compound	symmetry	theory	result
Ag$_2$LiPd$_3$Sc$_6$	Immm	SevenNet-0 (machine-learned potential)	volume of the unit cell 458.5 Å³; number of atoms in the cell 24
TaWN2	Cmc21	DFT-PBEsol	volume of the conventional unit cell 165.3 Å³; number of atoms in the cell 16
HgAg$_2$GeSe$_2$S$_2$	C2	HSE06+D3	unit cell volume (Z = 2) 378.4 Å³
HgCd4Te5	I-4	r2SCAN+rVV10	unit cell volume 692.6 Å³; number of formula units Z 2